First-principles data

Q: What does hybrid DFT (HSE06) give for a neutral oxygen-site vacancy (VO) in ZrW2O8 (P2_13, #198)?
A: The vacancy-induced change in total magnetic moment is 0.00 μ_B.

Task: estimate the r2SCAN+rVV10 result for a neutral tellurium-site vacancy (VTe) in ordered Hg0.25Cd0.75Te (I-42m, #121).
Answer: vacancy-induced change in total magnetic moment 0.00 μ_B

Q: What does DFT (r2SCAN) give for a neutral indium-site vacancy (VIn) in InGaAsP (R3m, #160)?
A: The vacancy-induced change in total magnetic moment is 1.91 μ_B.

Task: estimate the r2SCAN+rVV10 result for a neutral silver-site vacancy (v_Ag) in LiAg2VS4 (I-4, #82).
Answer: vacancy-induced change in total magnetic moment 0.00 μ_B

Task: estimate the DFT (r2SCAN) result for a neutral iron-site vacancy (VFe) in Ba2Fe2OS2F2 (I4/mmm, #139).
Answer: vacancy-induced change in total magnetic moment 4 μ_B

Task: estimate the DFT (r2SCAN) result for a neutral oxygen-site vacancy (VO) in K3NaW2O8 (C2/c, #15).
Answer: vacancy-induced change in total magnetic moment 0.00 μ_B

Task: estimate the DFT (r2SCAN) result for a neutral Zn vacancy in ZnSiAsP (Cc) (remark: unsure).
Answer: vacancy-induced change in total magnetic moment 0.00 μ_B

Task: estimate the DFT (r2SCAN) result for a neutral oxygen-site vacancy (VO) in Ag3SiO4 (C2/c, #15).
Answer: vacancy-induced change in total magnetic moment 0.63 μ_B

Task: estimate the DFT (r2SCAN) result for a neutral Mn vacancy in MnPdAs (P-62m).
Answer: vacancy-induced change in total magnetic moment -5.12 μ_B

Task: estimate the r2SCAN+rVV10 result for a neutral Ag vacancy in AgGaTeS (Cc).
Answer: vacancy-induced change in total magnetic moment 0.00 μ_B

Task: estimate the DFT (r2SCAN) result for a neutral aluminum-site vacancy (VAl) in Au2Al2Sn (P6_3/mmc, #194).
Answer: vacancy-induced change in total magnetic moment 0.00 μ_B

Task: estimate the r2SCAN+U result for a neutral Mn vacancy in Ag2NiMnO4 (P2/m).
Answer: vacancy-induced change in total magnetic moment 0.64 μ_B

Task: estimate the DFT (r2SCAN) result for a neutral N vacancy in Ti8C3N2 (C2/m).
Answer: vacancy-induced change in total magnetic moment 0.00 μ_B